r2SCAN predicts that MoCr4 (I4/m) has a cell volume V of 134.7 Å³ and a number of formula units Z of 2.
MACE-MPA-0 (machine-learned potential) gives cubic KBiSn₂O₆ (Fm3̄m) a volume of the unit cell of 539.2 Å³ and a number of atoms in the cell of 40.
r2SCAN gives triclinic HfNb₂O₅ (P1̄) a unit cell volume of 449.9 Å³ and a number of atoms in the cell of 32.
WC gives face-centered tetragonal In a unit cell volume of 51.68 Å³, a number of atoms in the cell of 2 and a volume per atom of 25.84 Å³.
rVV10 gives P2S3 (P21/c) (remark: doubtful: two programs disagree under rVV10) a unit cell volume (Z = 4) of 460.4 Å³.
PBEsol gives tetragonal Sr₂ZrHfO₆ (I4/m) a cell volume (20 atoms) of 272.0 Å³.
r2SCAN predicts that monoclinic Na₂ZrSnS₄ (P2/m) has a volume of the conventional unit cell of 176.2 Å³ and a number of atoms in the cell of 8.
SevenNet-l3i5 (machine-learned potential) predicts that L12 AuCu₃ has a cell volume V (4 atoms) of 53.72 Å³.
r2SCAN predicts that Sc3CrC4 (Immm) has a cell volume V (16 atoms) of 184.6 Å³ and a volume per atom of 11.54 Å³.
HSE06 predicts that orthorhombic RbCsO₆ (Cmmm) has a unit cell volume of 330.4 Å³ and a number of formula units Z of 2.
PBEsol gives rhombohedral RuAl (R3̄m) a unit-cell volume (hexagonal axes, 6 atoms) of 79.09 Å³.
r2SCAN gives hexagonal K₂Nb₆P₃S₆ (P6₃/mcm) a unit cell volume (34 atoms) of 666.7 Å³.
r2SCAN gives hexagonal Ir₂Al₅ (P6₃/mmc) a unit-cell volume of 432.0 Å³ and a number of formula units Z of 4.
PBEsol predicts that MAX-phase Ti₂GaN has a unit-cell volume of 101.3 Å³ and a number of formula units Z of 2.
PBE gives FeSb (P63/mmc) (remark: not the ground state) a cell volume (4 atoms) of 70.00 Å³.
PET-OMat-S (machine-learned potential) gives M'-LuTaO4 (P2/c) (remark: doubtful: this method may have relaxed the cell to another structure than the given one) a cell volume (12 atoms) of 150.8 Å³ and a volume per atom of 12.57 Å³.
HSEsol predicts that trigonal RbNaCdTe₂ (P3m1) has a conventional cell volume (5 atoms) of 175.3 Å³ and a volume per atom of 35.07 Å³.
CHGNet 0.3.0 (machine-learned potential) gives orthorhombic Rb₂Pt₃S₄ (Fmmm) a unit-cell volume (Z = 4) of 960.3 Å³.
LDA predicts that hexagonal NbAuAl (P6₃/mmc) has a volume of the unit cell of 96.66 Å³ and a number of formula units Z of 2.
LDA predicts that TiSnO4 (I41/amd) has a cell volume V (24 atoms) of 281.2 Å³.
PBEsol predicts that CoNiAl2 (P21) has a volume of the unit cell (Z = 2) of 95.58 Å³.
PBEsol predicts that orthorhombic Y₂ScN₃ (Immm) has a unit cell volume (Z = 2) of 159.4 Å³.
r2SCAN+U predicts that LuFe2CrO6 (P1) has a unit cell volume (80 atoms) of 845.6 Å³.
RPBE gives zinc-blende InP (F-43m) a unit cell volume (8 atoms) of 216.8 Å³.